{"compound": "orthorhombic ZnSr2S3", "space_group": "Pnma, orthorhombic", "method": "AMSET (on r2SCAN's bands)", "μ_n in the cell [cm² V⁻¹ s⁻¹]": 34.1, "μ_p in the cell [cm² V⁻¹ s⁻¹]": 6.6}
{"compound": "orthorhombic Al3GaLiAs3Se2", "space_group": "Imm2, orthorhombic", "system": "light: 520, lifetime: 1, gap: HSE06, bands: semilocal", "method": "AMSET (on r2SCAN's bands)", "μ_n in the cell [cm² V⁻¹ s⁻¹]": 404.5, "μ_p in the cell [cm² V⁻¹ s⁻¹]": 58.4}